When O₁₆SrZnZr₇ in P1, #1 is calculated with r2SCAN0, the unit cell volume (25 atoms) is 312.0 Å³ and the volume per atom is 12.48 Å³.
When BeCd₂HgMg₂Se₆ in Pm, #6 is calculated with PET-OMat-S (machine-learned potential), the unit cell volume (12 atoms) is 319.7 Å³.
We ran PBE on bcc Fe in Im-3m and found that its unit cell volume is 22.62 Å³, its number of atoms in the cell is 2 and its volume per atom is 11.31 Å³.
We ran PET-MAD-S 1.6+D3(BJ) (machine-learned potential) on CdMgZnSSe2 in Cc and found that its unit cell volume (24 atoms) is 581.2 Å³.
When MoSbF6 in R-3 is calculated with PBEsol, the unit cell volume (hexagonal axes, 24 atoms) is 388.3 Å³.
We ran PET-OMAD-S+D3(BJ) (machine-learned potential) on Mo2SSe3 in P-3m1 and found that its unit cell volume is 216.7 Å³ and its number of atoms in the cell is 12.
When Sc₄SiTe₃ in I4/mmm, #139 is calculated with r2SCAN, the unit cell volume (16 atoms) is 390.6 Å³.
When BiI₂LaO₂ in P4mm, #99 is calculated with r2SCAN+D4, the unit cell volume (6 atoms) is 154.9 Å³ and the volume per atom is 25.81 Å³.
When ZrOTe in P4/nmm is calculated with r2SCAN+D3(BJ), the unit cell volume is 118.8 Å³ and the number of atoms in the cell is 6.
When AgCuCr2Se4 in Cm is calculated with MACE-MPA-0 (machine-learned potential), the unit cell volume (Z = 2) is 332.6 Å³.
We ran r2SCAN on PbSb in Pm-3m, #221 and found that its unit cell volume (Z = 1) is 58.90 Å³.
When Ga2AlB3N2As4 in Cm is calculated with PET-MAD-S 1.6 (machine-learned potential), the unit cell volume (Z = 2) is 347.1 Å³ and the volume per atom is 14.46 Å³.